crystal, symmetry, functional, result
BiAuZr6, "I4/mmm, no. 139", r²SCAN, occupation n_6p per Bi atom 3.6; band center ε_6p − EF of occupied Bi states -3.34 eV
ZnPdHo, "P-62m, no. 189", r²SCAN, optical absorption per unit volume of a small spherical particle in water between 400 and 700 nm 23 μm²/μm³; optical absorption per unit volume of a small spherical particle in water between 700 and 1350 nm 5.0 μm²/μm³
Mn3Sr8N8, "C2/m, no. 12", HSE06, calculated spin-resolved band gap (one channel) 1.18 eV
LiSr2OsN4, P21/m, r²SCAN, enthalpy of formation -0.69 eV/atom